Simulation summary

According to DFT-r2SCAN, K₂NpO₆Pt in I4/mmm, tetragonal has a resistivity times mean free path along worst axis of 481 ×10⁻¹⁶ Ω m² and a spin polarisation of current of -98 %.

According to DFT-r2SCAN, HfNiCuAl in P-6m2 has a resistivity times mean free path along worst axis of 29.9 ×10⁻¹⁶ Ω m².